tetragonal Ga₂GeS [I-42d] by r²SCAN+SOC (remark: The undoped crystal's own electrons and holes change the coefficient by 10 μV/K or more up to 10¹⁸ per cm³ at 900 K, and the second set's often at heavier doping and lower temperature too. Those values hang on the gap, and on giving electrons and holes the same relaxation time. r2SCAN usually makes a gap too narrow. HSE06 gives these bands a gap of 1.54 eV) -> ratio of a-axis electrical conductivity to relaxation time at 900 K without doping 0.0066 ×10¹⁸ per Ω m s, conductivity-to-relaxation-time ratio (undoped, c direction, 900 K) 0.0073 ×10¹⁸ per Ω m s
RbAcCr2O8 [P-3m1] by DFT-HSE06 -> calculated E_gap 4.29 eV
orthorhombic TiNiRuZn [Pmmm] by DFT-r2SCAN -> density of states at the Fermi level 0.19 per eV per atom
Rb2Cd(SeO3)2 [R-3m], F on O's site by r²SCAN with HSE06 band edges -> 0–0 transition energy for electron capture starting from charge state +1 2.94 eV, E_rel (e⁻ capture at q = +1) 1.94 eV, mean phonon energy of the q → q − 1 electron-capture transition with q = +1 54 meV, lower bound on the electron–phonon coupling strength (Huang–Rhys S) for electron capture at defect charge +1 35.7, classical electron capture barrier ΔEb (initial charge +1) 0.13 eV, vertical emission energy for radiative electron capture by the +1 state 1.00 eV
luzonite-type InGa3P4 [P-43m] by DFT-r2SCAN -> pressure coefficient of the highest-frequency mode 4.8 cm-1/GPa, γi of the highest-frequency mode 1.07, lowest mode Grüneisen constant from 50 cm-1 upwards -0.9, K0 82 GPa
Y6Ir5Pd [Immm] by DFT-r2SCAN -> real part ε1 of the complex permittivity for 633 nm light -7.8, absorptive part ε2 of the complex permittivity for 633 nm light 10
AgAuTeSe3 [P21/m], electrons by HSE06+SOC -> thermopower at 900 K for a doping level of 1e+18 cm⁻³ -15 μV K⁻¹, thermopower at 900 K for a doping level of 1e+19 cm⁻³ -160 μV K⁻¹, thermopower at 900 K for a doping level of 1e+20 cm⁻³ -210 μV K⁻¹, thermopower at 900 K for a doping level of 1e+21 cm⁻³ -94 μV K⁻¹
tetragonal MnGaAlSe₄ [I-4], 600 K by r²SCAN+rVV10 -> cubic force at classical thermal amplitudes (% of harmonic) 25, percent of heat-carrying phonon scattering due to four-phonon processes 15, coherence contribution to lattice thermal conductivity in percent 3